First-principles data

We ran r²SCAN+rVV10 on Bi4Se3S3 (space group R3m, #160) and found that its unit cell volume (hexagonal axes) is 826.2 Å³, its number of formula units Z is 3 and its volume per atom is 27.54 Å³.
We ran PBE+D3(BJ) on ZrPtS4 (space group P2/m, #10) and found that its cell volume (6 atoms) is 118.4 Å³.
When InGaN2 (space group P3m1) is calculated with HSE, the unit-cell volume is 53.63 Å³, the number of formula units Z is 1 and the volume per atom is 13.41 Å³.
We ran r²SCAN on Ir3AgCu2Al2 (space group Pmmm, #47) and found that its cell volume is 108.0 Å³ and its number of atoms in the cell is 8.
We ran r²SCAN+D3(BJ) on BeZn3Te4 (space group P-4m2, #115) and found that its unit cell volume (8 atoms) is 212.4 Å³.
When La2Ag3Zn (space group Cm, #8) is calculated with r²SCAN+SOC, the volume of the conventional unit cell (12 atoms) is 285.0 Å³.
We ran GGA-PBEsol on ZnBe4SSe4 (space group I-4m2, #119) and found that its volume of the conventional unit cell (20 atoms) is 346.3 Å³ and its volume per atom is 17.32 Å³.
We ran r²SCAN+rVV10 on Zr3AlC2 MAX phase (space group P63/mmc) and found that its unit cell volume is 190.9 Å³, its number of atoms in the cell is 12 and its volume per atom is 15.91 Å³.
We ran r²SCAN on Sn2Si3C4Ge (space group Imm2, #44) and found that its conventional cell volume (20 atoms) is 284.4 Å³ and its volume per atom is 14.22 Å³.
We ran r²SCAN+rVV10 on HgHfF6 (space group R-3, #148) and found that its unit-cell volume (hexagonal axes, 24 atoms) is 362.9 Å³ and its volume per atom is 15.12 Å³.
We ran GGA-PBEsol on MoGa (space group I41/amd) and found that its unit cell volume (Z = 8) is 241.2 Å³.
When PdPt (space group Imm2, #44) is calculated with MACE-MPA-0 (machine-learned potential), the volume of the conventional unit cell is 247.5 Å³, the number of formula units Z is 8 and the volume per atom is 15.47 Å³.
When InGaSTe2 (space group Cc, #9) is calculated with PET-OMat-S (machine-learned potential), the conventional cell volume is 659.5 Å³ and the number of atoms in the cell is 20.
We ran r²SCAN on K2NbF6 (space group P4_2/mnm, #136) and found that its cell volume V is 343.4 Å³ and its number of atoms in the cell is 18.
We ran PET-OMat-S (machine-learned potential) on SrNiSnH (space group P4/nmm) and found that its volume of the unit cell is 158.9 Å³, its number of atoms in the cell is 8 and its volume per atom is 19.86 Å³.
We ran PET-MAD-S 1.6 (machine-learned potential) on Pb2Ge2Se2STe3 (space group Cm, #8) (remark: doubtful: it relaxed to a cell whose proportions differ from the given one's by over 8%) and found that its volume of the unit cell is 592.9 Å³ and its number of formula units Z is 2.